Computed values

GGA-PBE predicts that Pb2HfTiO6 [Amm2] has a cell volume of 276.3 Å³ and a number of formula units Z of 2.
r²SCAN gives Ge2Nb4GaSiSb4 [I-42m] a cell volume of 453.2 Å³ and a number of atoms in the cell of 24.
HSE predicts that CsRb3OBr2 [Immm] has a cell volume of 553.3 Å³, a number of formula units Z of 2 and a volume per atom of 39.52 Å³.
GGA-PBEsol gives W3Zn2CdAl6 [Fmmm] (remark: doubtful: it relaxed to a cell whose proportions differ from the given one's by over 8%) a cell volume (Z = 4) of 721.7 Å³.
r2SCAN+rVV10 predicts that Cs2K2Au [P4/mmm] has a cell volume of 340.7 Å³, a number of atoms in the cell of 5 and a volume per atom of 68.14 Å³.
r²SCAN predicts that LiCo2IO6 [R3] has a cell volume (hexagonal axes) of 294.3 Å³, a number of atoms in the cell of 30 and a volume per atom of 9.809 Å³.
r²SCAN gives Fe2Pd8In [C2/m] a cell volume (22 atoms) of 329.3 Å³.
GGA-PBEsol predicts that lead zirconate titanate 50/50 [Amm2] has a cell volume (20 atoms) of 269.5 Å³.
r²SCAN predicts that Ta10VMo [C2/m] has a cell volume of 419.1 Å³ and a number of formula units Z of 2.
PBEsol+D3(BJ) predicts that CuAlO2 [Pna21] has a cell volume of 169.4 Å³, a number of formula units Z of 4 and a volume per atom of 10.59 Å³.
r²SCAN gives MoGeSi [Pnma] a cell volume (12 atoms) of 170.3 Å³.
GGA-PBEsol gives cubic Mn2RuSn [F-43m] a cell volume (Z = 4) of 232.0 Å³.
r²SCAN predicts that CdSb2O4 [C2/m] has a cell volume (28 atoms) of 465.1 Å³ and a volume per atom of 16.61 Å³.
r²SCAN gives Sr2RhTaO6 [C2/m] a cell volume (Z = 2) of 250.2 Å³.
r2SCAN+rVV10 gives Zn2SnSiP4 [I-4] a cell volume of 328.2 Å³ and a number of atoms in the cell of 16.
SevenNet-l3i5 (machine-learned potential) gives Mg2ZnO3 [Immm] a cell volume (Z = 2) of 118.1 Å³.
r2SCANh gives PbCu16In8B7Se31Cl [P1] a cell volume (64 atoms) of 1352 Å³.
r2SCAN+D3(BJ) predicts that ZrI2Cl [Ama2] has a cell volume (Z = 4) of 571.5 Å³.
vdW-DF3-opt1 gives Rb2AuBr4 [P4/mmm] a cell volume (7 atoms) of 246.5 Å³.
r²SCAN predicts that Mn5Ga12 [Amm2] has a cell volume (34 atoms) of 552.2 Å³.
BKS (force field) predicts that silicon(IV) oxide [I41/amd] has a cell volume of 98.38 Å³ and a number of atoms in the cell of 12.
rMS-RPBEl gives BaGaAlS4 [P4/nbm] a cell volume of 380.8 Å³, a number of formula units Z of 2 and a volume per atom of 27.20 Å³.
HSE06+D3(BJ) predicts that C2H7N3S2 [P-1] has a cell volume (Z = 2) of 272.2 Å³.
GGA-PBE predicts that Sr2TaSnO6 [P4/mmm] has a cell volume of 142.9 Å³ and a number of atoms in the cell of 10.
GGA-PBEsol gives SrAl2ZrO6 [R32] a cell volume (hexagonal axes) of 305.7 Å³ and a number of formula units Z of 3.
PET-MAD-S 1.6 (machine-learned potential) predicts that Ti4InSiN2 [P-6m2] has a cell volume of 107.0 Å³ and a number of formula units Z of 1.
GGA-PBEsol gives Rb2TlSn3F9 [P31m] a cell volume (Z = 1) of 281.1 Å³ and a volume per atom of 18.74 Å³.
r2SCAN+rVV10 gives LaMg3Sb3 [R-3] a cell volume (hexagonal axes) of 1294 Å³ and a number of formula units Z of 6.
r2SCAN+rVV10 gives SnN2F4 [P-1] a cell volume (Z = 1) of 109.5 Å³ and a volume per atom of 15.64 Å³.
r²SCAN gives ZrTa3C4 [R-3m] a cell volume (hexagonal axes, 24 atoms) of 276.7 Å³ and a volume per atom of 11.53 Å³.
r²SCAN gives UTiO5 [C2/c] a cell volume (28 atoms) of 363.4 Å³.
GGA-PBEsol gives Li [Im-3m] a cell volume of 40.29 Å³ and a number of atoms in the cell of 2.